Simulation summary

CGeTa2 [P6_3/mmc] by PBE → unit cell volume (8 atoms) 114.7 Å³, volume per atom 14.34 Å³
LiCuTe [F-43m] by r2SCANh → cell volume (Z = 4) 226.3 Å³
I6KLaNa2 [R3] by SevenNet-l3i5+D3(BJ) (machine-learned potential) → cell volume V (hexagonal axes) 1240 Å³, number of atoms in the cell 30
As4Ba3Na4Sr [P-43m] by PBEsol → unit-cell volume 395.0 Å³, number of atoms in the cell 12, volume per atom 32.92 Å³
BrLiO2Po [P2_1/m] by r2SCAN → unit cell volume (10 atoms) 187.4 Å³, volume per atom 18.74 Å³
AgCo4Ga2Ni [R-3m] by r2SCAN → unit cell volume (hexagonal axes, Z = 3) 292.3 Å³, volume per atom 12.18 Å³
HfSe [P6_3/mmc] by HSE06 → cell volume 76.26 Å³, number of formula units Z 2
LiO6Sc2Ta [R3] by WC → unit cell volume (hexagonal axes) 340.9 Å³, number of formula units Z 3
Sc2TiS4Cl2 [I4/mmm] by PBE → unit cell volume (Z = 2) 519.4 Å³
AgTlO2 [C2/m] by HSE06 → volume of the conventional unit cell 129.6 Å³, number of formula units Z 2
SrAs3 (strontium triarsenide) [C2/m] by PBEsol → unit cell volume 387.4 Å³, number of formula units Z 4, volume per atom 24.21 Å³
AlGaIn2S6 [P-6m2] by PBEsol → cell volume V (10 atoms) 206.5 Å³